Simulation summary

1. Si(111)/PtSi(110) heterointerface with In atoms occupying Si sites, 1.3 x 10^14 cm^-2: r²SCAN (remark: an idealized interface; this method failed its lab check) electron barrier height 0.45 eV, hole barrier height 0.32 eV
2. VSi2 on Si(001), with segregated Pd: r²SCAN with HSE06 band edges (remark: this method failed its lab check) electron Schottky barrier 0.66 eV, hole Schottky barrier 0.46 eV
3. Ti3Sb/H-terminated diamond(110): r²SCAN with HSE06 band edges (remark: this method failed its lab check) electron Schottky barrier 4.92 eV, hole Schottky barrier 0.38 eV
4. Fm-3m Cu(110) on P21/m V2O5(001): r²SCAN+rVV10 with HSE06 band edges (remark: this method failed a lab check: a barrier's change between two metals on one substrate) electron Schottky barrier 0.323 eV, hole Schottky barrier 2.51 eV
5. Mo3Si/Si(111), with segregated Au: r²SCAN with HSE06 band edges (remark: this method failed its lab check) electron Schottky barrier 0.16 eV, hole Schottky barrier 0.96 eV
6. V3Pd/GaN(000-1): r²SCAN with HSE06 band edges (remark: this method failed its lab check) electron Schottky barrier 1.11 eV, hole Schottky barrier 2.04 eV
7. Sn on GaP(001): r²SCAN with HSE06 band edges (remark: this method failed a lab check: a barrier's change between two contacts on one III–V crystal; this method failed a lab check: a barrier's change between two nitrides or other such compounds on Si or Ge) electron Schottky barrier 0.95 eV, hole Schottky barrier 1.28 eV
8. LuMg(100) (Pm-3m)/ZnGeAs2(100) (I-42d) Schottky contact: r²SCAN+rVV10 with HSE06 band edges (remark: this method failed a lab check: a barrier's change between two metals on one substrate) electron Schottky barrier 0.943 eV, hole Schottky barrier 0.0784 eV